{"compound": "amorphous magnesium-zinc-gold (70 at.% Mg, 27 at.% Zn and 3 at.% Au)", "method": "r2SCAN", "remark": "a learned potential made the glass; this method failed its lab check", "κ_total(600 K) [W m-1 K-1]": 30.3}
{"compound": "amorphous zirconium-yttrium (67 at.% Zr and 33 at.% Y)", "method": "r2SCAN", "remark": "a learned potential made the glass; some cells are partly ordered; this method failed its lab check", "κ_total(100 K) [W m-1 K-1]": 1.75, "κ_total(150 K) [W m-1 K-1]": 2.44, "κ_total(200 K) [W m-1 K-1]": 3.11, "κ_total(250 K) [W m-1 K-1]": 3.78, "κ_total(400 K) [W m-1 K-1]": 5.80, "κ_total(500 K) [W m-1 K-1]": 7.18}
{"compound": "amorphous titanium-zirconium-silicon (43 at.% Ti, 30 at.% Zr and 27 at.% Si)", "method": "r2SCAN", "remark": "a learned potential made the glass; this method failed its lab check", "κ_total(100 K) [W m-1 K-1]": 1.68, "κ_total(150 K) [W m-1 K-1]": 2.38, "κ_total(200 K) [W m-1 K-1]": 3.03, "κ_total(250 K) [W m-1 K-1]": 3.66, "κ_total(400 K) [W m-1 K-1]": 5.54, "κ_total(500 K) [W m-1 K-1]": 6.81}
{"compound": "amorphous calcium-zirconium-magnesium-phosphorus (59 at.% Ca, 20 at.% Zr, 16 at.% Mg and 5 at.% P)", "method": "r2SCAN", "remark": "a learned potential made the glass; the alloy has partly unmixed; this method failed its lab check", "κ_total(600 K) [W m-1 K-1]": 10.7}